Simulation summary

monoclinic Ge3Se2S (C2/m) was studied in HSE06 with spin–orbit coupling, where its Seebeck coefficient S of the undoped material at 300 K along the principal axis of lowest conductivity equals 141 uV/K, its Seebeck coefficient S of the undoped material at 600 K along the principal axis of lowest conductivity equals 100 uV/K and its Seebeck coefficient S of the undoped material at 900 K along the principal axis of lowest conductivity equals 72 uV/K. Within r²SCAN with spin–orbit coupling, BiS2 (C2/m) (remark: The undoped crystal's own electrons and holes change the coefficient by 10 μV/K or more up to 10¹⁸ per cm³ at 900 K, and the second set's often at heavier doping and lower temperature too. Those values hang on the gap, and on giving electrons and holes the same relaxation time. r2SCAN usually makes a gap too narrow. HSE06 gives these bands a gap of 1.47 eV) is found to have a Seebeck coefficient at zero doping and T = 600 K of -316 uV/K and a Seebeck coefficient at zero doping and T = 900 K of -207 uV/K. Within r²SCAN with spin–orbit coupling, monoclinic SrP3 (C2/m) (remark: The undoped crystal's own electrons and holes change the coefficient by 10 μV/K or more up to 10¹⁹ per cm³ at 300 K, up to 10²⁰ at 600 K and up to 10²⁰ at 900 K, and the second set's often at heavier doping and lower temperature too. Those values hang on the gap, and on giving electrons and holes the same relaxation time. r2SCAN can close a real gap. HSE06 gives these bands a gap of 0.31 eV) is found to have a Seebeck coefficient S of the undoped material at 300 K along the principal axis of lowest conductivity of -102 uV/K, a Seebeck coefficient S of the undoped material at 600 K along the principal axis of lowest conductivity of -136 uV/K and a Seebeck coefficient S of the undoped material at 900 K along the principal axis of lowest conductivity of -177 uV/K. Within HSE06 with spin–orbit coupling, orthorhombic BaCaSn (Pnma) is found to have a Seebeck coefficient at zero doping and T = 300 K of -376 uV/K, a Seebeck coefficient at zero doping and T = 600 K of -258 uV/K and a Seebeck coefficient at zero doping and T = 900 K of -204 uV/K.